DFT results

Calculations on TiCrRhGa (space group F4̄3m) with DFT (r2SCAN) yield an energy above hull of 85 meV/atom, a cohesive energy of 4.63 eV/atom, a states at Fermi level of 0.77 per eV per atom, an unenhanced Sommerfeld coefficient of 7.24 mJ/(mol K²) and a density of 7.82 g/cm³.
With DFT (r2SCAN), we obtain for CaYAu4Zn2 (space group P4/mmm) an energy above hull of 106 meV/atom, a cohesive energy of 3.44 eV/atom, a states at Fermi level of 0.40 per eV per atom, an unenhanced Sommerfeld coefficient of 7.60 mJ/(mol K²), a density of 11.14 g/cm³ and a formation energy with spin-orbit coupling of -0.583 eV/atom.
With DFT (r2SCAN), we obtain for La₂PdPtSn₄ (space group Amm2) an energy above hull of 8 meV/atom, a cohesive energy of 4.73 eV/atom, a states at Fermi level of 0.42 per eV per atom, an unenhanced Sommerfeld coefficient of 7.84 mJ/(mol K²), a density of 8.62 g/cm³ and a formation energy with spin-orbit coupling of -0.885 eV/atom.
With DFT (r2SCAN), we obtain for CaAgZnSi2 (space group I-4m2) an energy above hull of 0.0 meV/atom, a cohesive energy of 3.49 eV/atom, a states at Fermi level of 0.18 per eV per atom, an unenhanced Sommerfeld coefficient of 2.10 mJ/(mol K²) and a density of 4.86 g/cm³.
Calculations on Hf₃N₂ (space group R3̄c) with DFT (r2SCAN) yield an energy above hull of 54 meV/atom, a cohesive energy of 7.29 eV/atom, a states at Fermi level of 0.31 per eV per atom, an unenhanced Sommerfeld coefficient of 3.65 mJ/(mol K²), a density of 13.53 g/cm³ and a formation energy with spin-orbit coupling of -1.555 eV/atom.
With DFT (r2SCAN), we obtain for YPdZnGa₂ (space group I4̄m2) an energy above hull of 36 meV/atom, a cohesive energy of 3.75 eV/atom, a states at Fermi level of 0.51 per eV per atom, an unenhanced Sommerfeld coefficient of 6.00 mJ/(mol K²) and a density of 7.35 g/cm³.
Calculations on BaSr2AlO (space group P4/mmm) with r2SCAN+rVV10 yield an energy above hull of 58 meV/atom, a cohesive energy of 3.81 eV/atom, a states at Fermi level of 0.46 per eV per atom, an unenhanced Sommerfeld coefficient of 5.40 mJ/(mol K²) and a density of 4.08 g/cm³.
Calculations on Hf4AuZnC2 (space group P-6m2) with DFT (r2SCAN) yield an energy above hull of 89 meV/atom, a cohesive energy of 6.39 eV/atom, a states at Fermi level of 0.50 per eV per atom, an unenhanced Sommerfeld coefficient of 9.36 mJ/(mol K²), a density of 12.72 g/cm³ and a formation energy with spin-orbit coupling of -0.704 eV/atom.
Calculations on Cu3NiSe4 (space group P-43m) with DFT (r2SCAN) yield an energy above hull of 47 meV/atom, a cohesive energy of 3.52 eV/atom, a states at Fermi level of 0.79 per eV per atom, an unenhanced Sommerfeld coefficient of 14.80 mJ/(mol K²) and a density of 5.89 g/cm³.
With DFT (r2SCAN), we obtain for Zr₂Ti₂BiAs (space group I4mm) an energy above hull of 36 meV/atom, a cohesive energy of 5.02 eV/atom, a states at Fermi level of 0.57 per eV per atom, an unenhanced Sommerfeld coefficient of 8.10 mJ/(mol K²), a density of 7.88 g/cm³ and a formation energy with spin-orbit coupling of -0.685 eV/atom.
Calculations on Mg₈Au₃Bi₂ (space group Cmmm) with DFT (r2SCAN) yield an energy above hull of 39 meV/atom, a cohesive energy of 2.61 eV/atom, a states at Fermi level of 0.22 per eV per atom, an unenhanced Sommerfeld coefficient of 6.6 mJ/(mol K²), a density of 6.68 g/cm³ and a formation energy with spin-orbit coupling of -0.422 eV/atom.
Calculations on GaZrS (space group P4/nmm) with DFT (r2SCAN) yield an energy above hull of 29 meV/atom, a cohesive energy of 5.07 eV/atom, a states at Fermi level of 0.40 per eV per atom, an unenhanced Sommerfeld coefficient of 2.82 mJ/(mol K²) and a density of 5.96 g/cm³.
Calculations on Y₃Mg₃Cu₂Ga (space group P6̄2m) with DFT (r2SCAN) yield an energy above hull of 61 meV/atom, a cohesive energy of 3.41 eV/atom, a states at Fermi level of 0.68 per eV per atom, an unenhanced Sommerfeld coefficient of 14.31 mJ/(mol K²) and a density of 4.52 g/cm³.
Calculations on V12MnSi3 (space group Pmmm) with DFT (r2SCAN) yield an energy above hull of 7 meV/atom, a cohesive energy of 4.98 eV/atom, a states at Fermi level of 0.86 per eV per atom, an unenhanced Sommerfeld coefficient of 32.3 mJ/(mol K²) and a density of 6.10 g/cm³.
With DFT (r2SCAN), we obtain for Ba₂Au (space group Fm3̄m) an energy above hull of 38 meV/atom, a cohesive energy of 3.02 eV/atom, a states at Fermi level of 1.20 per eV per atom, an unenhanced Sommerfeld coefficient of 8.46 mJ/(mol K²), a density of 6.28 g/cm³ and a formation energy with spin-orbit coupling of -0.533 eV/atom.
Calculations on Y₆Mg₂₃Si (space group Fm3̄m) with DFT (r2SCAN) yield an energy above hull of 0.0 meV/atom, a cohesive energy of 2.44 eV/atom, a states at Fermi level of 0.53 per eV per atom, an unenhanced Sommerfeld coefficient of 37.2 mJ/(mol K²) and a density of 2.55 g/cm³.
Calculations on CaMg₁₁Zn (space group C2/m) with DFT (r2SCAN) yield an energy above hull of 16 meV/atom, a cohesive energy of 1.76 eV/atom, a states at Fermi level of 0.36 per eV per atom, an unenhanced Sommerfeld coefficient of 11.2 mJ/(mol K²) and a density of 2.05 g/cm³.
Calculations on Ag₅Au₂Al (space group Pbam) with DFT (r2SCAN) yield an energy above hull of 32 meV/atom, a cohesive energy of 3.20 eV/atom, a states at Fermi level of 0.25 per eV per atom, an unenhanced Sommerfeld coefficient of 4.72 mJ/(mol K²), a density of 11.72 g/cm³ and a formation energy with spin-orbit coupling of -0.107 eV/atom.
With DFT (r2SCAN), we obtain for Sc₄FeZn (space group C2/c) an energy above hull of 96 meV/atom, a cohesive energy of 3.80 eV/atom, a states at Fermi level of 0.70 per eV per atom, an unenhanced Sommerfeld coefficient of 9.96 mJ/(mol K²) and a density of 4.05 g/cm³.
With DFT (r2SCAN), we obtain for ScRu₂Sn (space group P4/mmm) an energy above hull of 90 meV/atom, a cohesive energy of 5.41 eV/atom, a states at Fermi level of 0.46 per eV per atom, an unenhanced Sommerfeld coefficient of 4.36 mJ/(mol K²), a density of 9.27 g/cm³ and a formation energy with spin-orbit coupling of -0.441 eV/atom.
With DFT (r2SCAN), we obtain for Sc4Pd3Ag (space group P4/mmm) an energy above hull of 8 meV/atom, a cohesive energy of 4.65 eV/atom, a states at Fermi level of 0.66 per eV per atom, an unenhanced Sommerfeld coefficient of 12.40 mJ/(mol K²) and a density of 6.87 g/cm³.
With DFT (r2SCAN), we obtain for RuCu5Zn6 (space group Immm) an energy above hull of 33 meV/atom, a cohesive energy of 2.97 eV/atom, a states at Fermi level of 0.32 per eV per atom, an unenhanced Sommerfeld coefficient of 9.1 mJ/(mol K²) and a density of 8.87 g/cm³.
With DFT (r2SCAN), we obtain for La₂AgAu₄Zn₃ (space group P4̄m2) an energy above hull of 45 meV/atom, a cohesive energy of 3.44 eV/atom, a states at Fermi level of 0.58 per eV per atom, an unenhanced Sommerfeld coefficient of 13.6 mJ/(mol K²), a density of 10.78 g/cm³ and a formation energy with spin-orbit coupling of -0.575 eV/atom.
Calculations on YbYAgS₃ (space group C2/m) with DFT (r2SCAN) yield an energy above hull of 75 meV/atom, a cohesive energy of 4.79 eV/atom, a states at Fermi level of 0.41 per eV per atom, an unenhanced Sommerfeld coefficient of 5.76 mJ/(mol K²), a density of 5.98 g/cm³ and a formation energy with spin-orbit coupling of -1.801 eV/atom.
Calculations on K2BeVSe4 (space group Fddd) with r2SCAN+rVV10 yield an energy above hull of 54 meV/atom, a cohesive energy of 3.79 eV/atom, a states at Fermi level of 0.31 per eV per atom, an unenhanced Sommerfeld coefficient of 5.84 mJ/(mol K²) and a density of 3.51 g/cm³.
Calculations on Ba₂Ir₅B₄ (space group Fmmm) with DFT (r2SCAN) yield an energy above hull of 11 meV/atom, a cohesive energy of 6.40 eV/atom, a states at Fermi level of 0.36 per eV per atom, an unenhanced Sommerfeld coefficient of 9.5 mJ/(mol K²), a density of 12.71 g/cm³ and a formation energy with spin-orbit coupling of -0.520 eV/atom.
Calculations on Au₄Zn₂Ga (space group Cmcm) with DFT (r2SCAN) yield an energy above hull of 64 meV/atom, a cohesive energy of 2.92 eV/atom, a states at Fermi level of 0.27 per eV per atom, an unenhanced Sommerfeld coefficient of 4.55 mJ/(mol K²), a density of 13.98 g/cm³ and a formation energy with spin-orbit coupling of -0.143 eV/atom.
With DFT (r2SCAN), we obtain for ZrAu₄Al₃ (space group R3̄m) an energy above hull of 71 meV/atom, a cohesive energy of 4.23 eV/atom, a states at Fermi level of 0.31 per eV per atom, an unenhanced Sommerfeld coefficient of 5.76 mJ/(mol K²), a density of 11.6 g/cm³ and a formation energy with spin-orbit coupling of -0.488 eV/atom.
With r2SCAN+rVV10, we obtain for Y₄Bi₂PSe (space group P2/m) an energy above hull of 67 meV/atom, a cohesive energy of 5.13 eV/atom, a states at Fermi level of 0.27 per eV per atom, an unenhanced Sommerfeld coefficient of 5.12 mJ/(mol K²), a density of 6.81 g/cm³ and a formation energy with spin-orbit coupling of -1.530 eV/atom.
With DFT (r2SCAN), we obtain for YAuGa (space group C2/m) an energy above hull of 31 meV/atom, a cohesive energy of 4.35 eV/atom, a states at Fermi level of 0.33 per eV per atom, an unenhanced Sommerfeld coefficient of 2.34 mJ/(mol K²), a density of 9.54 g/cm³ and a formation energy with spin-orbit coupling of -0.915 eV/atom.
With DFT (r2SCAN), we obtain for MgGa₂As₂ (space group R3̄m) an energy above hull of 82 meV/atom, a cohesive energy of 3.05 eV/atom, a states at Fermi level of 0.07 per eV per atom, an unenhanced Sommerfeld coefficient of 0.75 mJ/(mol K²) and a density of 4.91 g/cm³.
With DFT (r2SCAN), we obtain for Ba₆Sr₂RhAu (space group Fm3̄m) an energy above hull of 35 meV/atom, a cohesive energy of 2.72 eV/atom, a states at Fermi level of 0.76 per eV per atom, an unenhanced Sommerfeld coefficient of 18.0 mJ/(mol K²), a density of 4.12 g/cm³ and a formation energy with spin-orbit coupling of -0.252 eV/atom.